TaPt2Se2S3Te (Cm) was studied in r2SCAN+rVV10, where its density of electronic states g(E) within roughly 0.4 eV on either side of the Fermi level equals 0.256 states/eV per atom.

Within r2SCAN meta-GGA, V3W (Fm-3m) is found to have a density of electronic states g(E) within roughly 0.4 eV on either side of the Fermi level of 1.330 states/eV per atom.

Ni3Ag (C2/m) was studied in DFT-LDA, where its density of electronic states g(E) within roughly 0.4 eV on either side of the Fermi level equals 1.398 states/eV per atom, its spin polarization near the Fermi level equals -60.49 % and its largest local spin magnetic moment μ_spin equals 0.651 μB.

A neutral Ni-on-Au antisite in TbNi4Au (F-43m) (24-atom cell) was studied in HSE06 hybrid DFT, where its density of electronic states g(E) within roughly 0.4 eV on either side of the Fermi level equals 0.344 states/eV per atom, its spin polarization near the Fermi level equals -47.49 %, its net spin magnetization integrated over the cell equals 31.35 μB and its largest local spin magnetic moment μ_spin equals 5.903 μB.